## Ti₂ZrSr₃O₉ (space group P4/mmm, No. 123)
r2SCAN results
unit cell volume: 192.1 Å³
number of atoms in the cell: 15
volume per atom: 12.81 Å³

## B2 AgSc (space group Pm3̄m, No. 221)
LAK results
unit cell volume (Z = 1): 42.31 Å³

## stannite-type SnMgCu₂Se₄
HSE06 results
unit cell volume (16 atoms): 388.8 Å³

## YGe₃ (space group Cmcm, No. 63)
r2SCAN+D3(BJ)-ATM results
unit cell volume (16 atoms): 326.3 Å³

## SrGaB2O6 (space group R-3)
SevenNet-0 (machine-learned potential) results
unit cell volume (hexagonal axes, 30 atoms): 350.6 Å³
volume per atom: 11.69 Å³

## Cu₂RhTi (space group P4/nmm, No. 129)
PBEsol results
unit cell volume: 104.7 Å³
number of formula units Z: 2
volume per atom: 13.09 Å³

## HfZrZn4 (space group Immm)
r2SCAN results
unit cell volume: 201.0 Å³
number of formula units Z: 2

## MgThAsN (space group P4/nmm, No. 129)
r2SCAN results
unit cell volume (Z = 2): 161.4 Å³

## Sn₂Ge₉Pb (space group P3m1, No. 156)
HSEsol+SOC results
unit cell volume: 306.3 Å³
number of atoms in the cell: 12

## BiInO3 (space group R3c)
r2SCAN results
unit cell volume (hexagonal axes, 30 atoms): 434.7 Å³

## Cd4SbI5 (space group Cm)
r2SCAN results
unit cell volume (20 atoms): 850.0 Å³

## Ni₁₀TbSi₂ (space group P4/nmm, No. 129)
r2SCAN results
unit cell volume: 303.9 Å³
number of formula units Z: 2

## Hf₃C₂ (space group P6₃/mmc, No. 194)
PBE results
unit cell volume (10 atoms): 153.2 Å³
volume per atom: 15.32 Å³

## Ca4AlGa3O10 (space group Fmm2)
r2SCAN+rVV10 results
unit cell volume: 860.6 Å³
number of formula units Z: 4

## Ge₂Si (space group Fm3̄m, No. 225)
PET-OMat-S (machine-learned potential) results
unit cell volume (Z = 4): 233.3 Å³

## CaY3Ir8 (space group R3m)
r2SCAN results
unit cell volume (hexagonal axes, Z = 3): 642.2 Å³

## Al₄ZnS₇ (space group Pmn2₁, No. 31)
r2SCAN+rVV10 results
unit cell volume (Z = 2): 577.9 Å³

## SnCuCa₂N (space group P4/mmm, No. 123)
r2SCAN results
unit cell volume (Z = 1): 99.54 Å³

## BaNaRb₂F₆ (space group Fm3̄m, No. 225)
PET-MAD-S 1.6 (machine-learned potential) results
unit cell volume: 813.0 Å³
number of formula units Z: 4
volume per atom: 20.33 Å³

## Pt5Cu (space group C2/m)
SevenNet-l3i5 (machine-learned potential) results
unit cell volume: 182.5 Å³
number of atoms in the cell: 12

## Pu2O2S (space group P-3m1)
HSE06 results
unit cell volume: 90.88 Å³
number of formula units Z: 1

## NbHfC (space group Fmmm, No. 69)
optB88-vdW results
unit cell volume (Z = 8): 334.2 Å³

## CsGaCl4 (space group Pnma)
r2SCAN results
unit cell volume: 798.2 Å³
number of formula units Z: 4
volume per atom: 33.26 Å³

## Al₂Ta₃TiC₂ (space group P3m1, No. 156)
PBEsol results
unit cell volume: 111.7 Å³
number of formula units Z: 1

## NaO₃ (space group P2₁, No. 4)
MACE-MPA-0 (machine-learned potential) results
unit cell volume: 119.6 Å³
number of formula units Z: 2

## C₁₃H₉BrN₂O₂Te (space group P2₁/c, No. 14)
r2SCAN+D3(BJ) results
unit cell volume (Z = 4): 1230 Å³

## L12 Al₃Sc
PBEsol results
unit cell volume (4 atoms): 67.60 Å³

## MgSiSb2 (space group I-42d)
r2SCAN results
unit cell volume (Z = 4): 484.6 Å³

## Pb₇Hg₁₆Se₅ (space group P4/mmm, No. 123)
r2SCAN results
unit cell volume (28 atoms): 773.1 Å³

## CuCoO₄ (space group I4₁md, No. 109)
PBEsol results
unit cell volume (24 atoms): 215.5 Å³

## GaPdSm (space group Pnma, No. 62)
r2SCAN results
unit cell volume: 243.7 Å³
number of formula units Z: 4

## SnSiC₂ (space group P4̄m2, No. 115)
r2SCAN results
unit cell volume: 51.95 Å³
number of atoms in the cell: 4